First-principles data

cubic zinc sulfide, temperature: 900, doping: 20 by scattering in proportion to the density of states in r²SCAN → thermopower at 900 K for electron doping of 10²⁰ cm⁻³ in the DOS scattering model -43 μV K⁻¹, thermoelectric power for 10²⁰ holes/cm³ at 900 K in the DOS scattering model 298 μV K⁻¹
LuAu2 in I4/mmm by PET-OMAD-S (machine-learned potential) → isotropic shear modulus μ (Hill approximation) 41.81 GPa, VRH Young's modulus 111.3 GPa, elastic stiffness constant C11 134.4 GPa, elastic stiffness constant C12 95.56 GPa, elastic stiffness constant C13 80.53 GPa, elastic stiffness constant C33 216.2 GPa